Calculated properties

[r2SCAN+U] monoclinic Na₂CrMoO₄ in #10: mean Bader basin volume (Na) = 7.6 Å³, mean Bader basin volume (Cr) = 8.0 Å³, mean Bader basin volume (Mo) = 12.4 Å³, mean Bader basin volume (O) = 13.0 Å³
[DFT (r2SCAN)] hexagonal La₂CuGe₃ in #187: mean Bader basin volume (La) = 23.1 Å³, mean Bader basin volume (Cu) = 18.5 Å³, mean Bader basin volume (Ge) = 24.3 Å³
[DFT (r2SCAN)] TiCuSi2 in P4/nmm: mean Bader basin volume (Ti) = 9.9 Å³, mean Bader basin volume (Cu) = 12.1 Å³, mean Bader basin volume (Si) = 16.2 Å³
[DFT (r2SCAN)] cubic YMgCu₂ in #225: mean Bader basin volume (Y) = 15.6 Å³, mean Bader basin volume (Mg) = 6.7 Å³, mean Bader basin volume (Cu) = 25.1 Å³